Calculated properties

Q: What does HSE12 give for the point defect Bi_Ta in L12 TaRh3 (space group #221) (1 in 8)?
A: The average DOS within approximately ±0.4 eV of the Fermi level is 0.328 states/eV per atom.

Task: estimate the r2SCAN result for Bi6PoO12 (space group #148).
Answer: E_form -1.2 eV/atom

Q: What does r2SCAN give for LaScZn17 (space group R3m)?
A: The shortest Zn–Zn bond length is 2.54 angstrom, the Sc–Zn nearest-neighbor distance is 2.97 angstrom and the La–Zn nearest-neighbor distance is 3.15 angstrom.

Task: estimate the r2SCAN result for ZrTiRh4Zn2 (space group #123).
Answer: Rh–Zn nearest-neighbor distance 2.63 angstrom, Ti–Rh nearest-neighbor distance 2.63 angstrom and Zr–Rh nearest-neighbor distance 2.70 angstrom

Q: What does PET-MAD-S 1.6 (machine-learned potential) give for CsLiHfBr4Cl2 (space group #5)?
A: The wavenumber of the lowest-lying optical phonon at the Brillouin zone centre (negative if imaginary) is 26.59 cm⁻¹.

Q: What does r2SCAN give for CuInGa3 (space group P21/m)?
A: The reflectivity at 450 nm is 83 %, the reflectivity at 550 nm is 83 %, the reflectivity at 633 nm is 83 % and the reflectivity at 650 nm is 83 %.

Task: estimate the r2SCAN result for HfV3Ga2N2 (space group #156).
Answer: logarithmic derivative of the magnetic moment with respect to volume 8.71 and bulk modulus of elasticity 157 GPa

Q: What does r2SCAN+rVV10 give for Y6BiSb3Te2 (space group #12)?
A: The modulus of elasticity in shear is 39.9 GPa, the Young modulus is 99.6 GPa, the ν is 0.25, the density ρ is 6.36 g/cc, the bulk modulus of elasticity is 65.5 GPa and the universal anisotropic index is 1.3.